Computed values

C1 Te1 Y2 (space group R3m)
functional: r2SCAN meta-GGA
unit-cell volume (hexagonal axes, Z = 3): 269.3 Å³

Pd1 Pt7 (space group Fm-3m)
functional: rMS-RPBEl
unit-cell volume (32 atoms): 477.5 Å³

InLaS2 (space group R-3m)
functional: MACE-MPA-0 (machine-learned potential)
unit-cell volume (hexagonal axes, 12 atoms): 337.4 Å³
volume per atom: 28.11 Å³

Al1 Cu2 Eu1 (space group R-3m)
functional: DFT (PBEsol)
unit-cell volume (hexagonal axes, 12 atoms): 228.5 Å³

Ga5 Rb1 (space group Pmn2_1)
functional: r2SCAN+rVV10
unit-cell volume: 286.0 Å³
number of formula units Z: 2
volume per atom: 23.83 Å³

As5 Lu5 Sr2 (space group I4/mmm)
functional: r2SCAN+rVV10
unit-cell volume: 661.7 Å³
number of formula units Z: 2
volume per atom: 27.57 Å³

δ-Ni2Al3
functional: r2SCAN meta-GGA
unit-cell volume: 67.45 Å³
number of formula units Z: 1

Al1 Nb2 (space group I4/mcm)
functional: mBEEF
unit-cell volume: 204.3 Å³
number of atoms in the cell: 12

Fe2 S4 Zn1 (space group Fd-3m)
functional: DFT (PBEsol)
unit-cell volume: 860.6 Å³
number of formula units Z: 8

Ca1 Mg1 P4 Ti2 (space group P4/mmm)
functional: DFT (PBE)
unit-cell volume (8 atoms): 144.1 Å³

Ta1 W1 Zr8 (space group P-1)
functional: r2SCAN meta-GGA
unit-cell volume: 218.9 Å³
number of atoms in the cell: 10

Ag2 Al1 Cu1 Sc4 (space group R-3m)
functional: vdW-DF3-opt2
unit-cell volume (hexagonal axes, 24 atoms): 452.5 Å³

mercury thiogallate (space group P-42m)
functional: DFT (PBE)
unit-cell volume: 165.3 Å³
number of formula units Z: 1

K4Ta3NbS12 (space group R3m)
functional: MS2
unit-cell volume (hexagonal axes): 1407 Å³
number of atoms in the cell: 60
volume per atom: 23.45 Å³

Zn3FeO4 (space group Pca21)
functional: r2SCAN+U
unit-cell volume: 383.4 Å³
number of atoms in the cell: 32

Ni2 Si1 V1 (space group Pmm2)
functional: DFT (PBE)
unit-cell volume: 46.66 Å³
number of atoms in the cell: 4

Lu2 Mn1 O4 (space group Fd-3m)
functional: r2SCAN meta-GGA
unit-cell volume: 775.6 Å³
number of atoms in the cell: 56

Hf1 Ni1 Si3 Zr1 (space group Amm2)
functional: MACE-MPA-0 (machine-learned potential)
unit-cell volume (12 atoms): 193.9 Å³

Bi1 Cs1 La1 (space group I4/mmm)
functional: DFT (PBE)
unit-cell volume: 568.2 Å³
number of formula units Z: 4

Al1 Bi1 Mg4 Te4 (space group R3m)
functional: r2SCAN meta-GGA
unit-cell volume (hexagonal axes, Z = 3): 1005 Å³

anatase hafnium oxide (space group I4_1/amd)
functional: PBEsol+U
unit-cell volume (Z = 4): 167.0 Å³
volume per atom: 13.91 Å³

rock-salt TiN (space group Fm-3m)
functional: DFT (PBEsol)
unit-cell volume: 74.32 Å³
number of formula units Z: 4

Hf4MoPd (space group P4/mmm)
functional: r2SCAN+D3(BJ)
unit-cell volume: 113.6 Å³
number of atoms in the cell: 6

PrIrGe (space group P4/nmm)
functional: r2SCAN meta-GGA
unit-cell volume (Z = 2): 128.8 Å³